Simulation summary

BaLaAlTe4 (space group P2_1/m) / r²SCAN+rVV10 / shortest Al–Te bond length: 2.58 Å / shortest La–Te bond length: 3.23 Å / shortest Ba–Te bond length: 3.40 Å
PtZn2Al6 (space group Immm) / r2SCAN meta-GGA / shortest Pt–Al bond length: 2.53 Å / shortest Zn–Al bond length: 2.56 Å